crystal	symmetry	system	theory	remark	result
Cu3SnO4	C2/m	-	r2SCAN+rVV10	-	calculated smallest direct band-gap energy E_g,dir 0.70 eV
Rh2GeSb	Pmn21	-	r2SCAN	-	average Bader volume of Rh 17.2 Å3; average Bader volume of Ge 14.9 Å3; average Bader volume of Sb 18.4 Å3
Zr5Ge3	P63/mcm	-	r2SCAN	-	r2SCAN square-wire resistivity ρ (w = 8 nm, T = 300 K, any SOC correction included) 34.7 μΩ·cm; electron transport relaxation time τ_tr at 300 K (Drude model, r2SCAN, incl. any SOC correction) 14.8 fs; electrical resistivity due to phonon scattering at 77 K in the Ziman approximation, using r2SCAN with any correction for spin-orbit interaction 6.24 μΩ·cm; Drude plasma frequency from r2SCAN, SOC-corrected where applicable 2.79 eV; (1/ρ)(dρ/dT) of the phonon-limited resistivity at 300 K in r2SCAN with any SOC correction 0.365 % per K; resistivity along the most resistive direction divided by that along the least resistive (r²SCAN, any spin-orbit correction included) 2.28
C5H10N2O6	P21	-	r2SCAN+rVV10	-	formation energy relative to the convex hull 115 meV/atom; E_coh per atom 4.58 eV per atom; volumetric mass density 1.64 g/cm^3
yavapaiite-type BaGe(PO4)2	-	for T = 300 K	r2SCAN	-	median group speed of heat-carrying modes in the direction of poorest heat conduction 1.9 km/s; median τ_ph (heat carriers, lowest-κ direction) 5.4 ps
KPd2O3	R-3m	-	HSE06 with spin–orbit coupling	-	undoped electrical conductivity over relaxation time at 900 K 0.00038 ×10¹⁸ per Ω m s
AgMn2Se4	Fd-3m	-	r2SCAN	-	modulus of elasticity in shear 14.6 GPa; elastic modulus (E) 40.7 GPa; lateral contraction ratio ν 0.40; volumetric mass density 5.70 g/cm^3; bulk modulus 64.8 GPa; elastic anisotropy (universal index) 1.3
WSe2/PtSTe heterobilayer	-	-	HSE06 with r2SCAN's spin-orbit shift	-	calculated bandgap of the bottom layer 1.23 eV; calculated bandgap of the top layer 1.72 eV
C17H13AgClN3O4S	P-1	-	r2SCAN+rVV10	-	elastic stiffness constant C45 -7.0 GPa; elastic stiffness constant C46 -1.5 GPa; elastic stiffness constant C56 5.2 GPa
Ho5Sb3	P63/mcm	-	r2SCAN+rVV10	4f moments left out	logarithmic volume derivative of the magnetic moment 3.96; bulk modulus 75.7 GPa
NiZn5	Amm2	-	r2SCAN	-	color coordinate L* 82; redness (a*) -1; b* coordinate in CIELAB colour space -4; metric chroma C*_ab 4
ZnN6	P21/c	+1% biaxial strain parallel to (100)	HSE06+D3(BJ)	-	calculated lowest direct band-gap energy E_dir 5.347 eV